First-principles data

Compound & Space group & Functional & net spin moment [μ_B/atom] \\
\hline
LiSrPt & P6_3/mmc & DFT (PBE) & 0.00 \\